Computed values

Within PBEsol, beta-CsBiS2 [P21/c, #14] is found to have a volume of the unit cell (16 atoms) of 526.9 Å³.
zirconium nitride [P63/mmc, #194] was studied in CHGNet 0.3.0 (machine-learned potential), where its volume of the unit cell (4 atoms) equals 48.91 Å³.
Within r2SCAN+D4, As2O3Te2Cl8 [P-43m, #215] is found to have a volume of the unit cell of 895.5 Å³, a number of atoms in the cell of 30 and a volume per atom of 29.85 Å³.
wurtzite indium nitride was studied in r2SCAN, where its volume of the unit cell (Z = 2) equals 62.28 Å³ and its volume per atom equals 15.57 Å³.
GeSi2N4 [R3m, #160] was studied in PET-MAD-S 1.6 (machine-learned potential), where its volume of the unit cell (hexagonal axes, Z = 6) equals 367.3 Å³.
Within rev-vdW-DF2, WHfS3Se [P3m1, #156] is found to have a volume of the unit cell of 123.9 Å³ and a number of atoms in the cell of 6.
Within PET-OMat-S (machine-learned potential), ScZnAlO4 [Imma, #74] is found to have a volume of the unit cell (28 atoms) of 308.1 Å³ and a volume per atom of 11.01 Å³.
Within r2SCAN, HfVAu4 [P4/mmm, #123] is found to have a volume of the unit cell of 105.6 Å³ and a number of atoms in the cell of 6.
Within PBE, BaLa2FeS5 [I4/mcm, #140] is found to have a volume of the unit cell of 865.1 Å³ and a number of atoms in the cell of 36.
CuTe2Cl [P21/c, #14] was studied in r2SCAN+rVV10, where its volume of the unit cell (16 atoms) equals 435.8 Å³.
rutile-type silica was studied in MACE-MPA-0 (machine-learned potential), where its volume of the unit cell (Z = 2) equals 48.73 Å³.
Within r2SCAN, platinum [Fm-3m, #225] is found to have a volume of the unit cell of 61.14 Å³, a number of atoms in the cell of 4 and a volume per atom of 15.29 Å³.
Within r2SCAN, C4H7BrClNS2 [Cc, #9] is found to have a volume of the unit cell (64 atoms) of 869.6 Å³.
GaAl2As2P [Cm, #8] was studied in MACE-MPA-0+D3(BJ) (machine-learned potential), where its volume of the unit cell equals 262.6 Å³, its number of atoms in the cell equals 12 and its volume per atom equals 21.89 Å³.
Within MACE-MPA-0 (machine-learned potential), Cu2Ni4Pd [Cm, #8] is found to have a volume of the unit cell (Z = 2) of 166.9 Å³.
Within r2SCAN, LiAgIn2Se4 [I-4] is found to have a volume of the unit cell (16 atoms) of 435.3 Å³.
Li4Co3Sn3Nb2O16 [Cm] was studied in r2SCAN+U, where its volume of the unit cell (56 atoms) equals 628.3 Å³.
Within PET-OMat-S (machine-learned potential), HgMoN2 [P63mc, #186] is found to have a volume of the unit cell of 103.1 Å³ and a number of atoms in the cell of 8.
FeAlMoO4 [Imma, #74] was studied in r2SCAN+U, where its volume of the unit cell (28 atoms) equals 306.0 Å³ and its volume per atom equals 10.93 Å³.
Sc4Ta2In3N3 [C2/c, #15] was studied in r2SCAN, where its volume of the unit cell equals 781.9 Å³, its number of atoms in the cell equals 48 and its volume per atom equals 16.29 Å³.
Within PBEsol, Pb5ZnSe3Te3 [P3m1, #156] is found to have a volume of the unit cell (Z = 1) of 348.5 Å³ and a volume per atom of 29.04 Å³.
HfVO4 [P2/c, #13] was studied in r2SCAN+U, where its volume of the unit cell equals 123.4 Å³ and its number of atoms in the cell equals 12.
Within PBEsol, Ti3Ag5 [P4/mmm] is found to have a volume of the unit cell (Z = 1) of 132.2 Å³.
rhombohedral perovskite lanthanum aluminate was studied in PBE, where its volume of the unit cell (hexagonal axes) equals 335.6 Å³ and its number of formula units Z equals 6.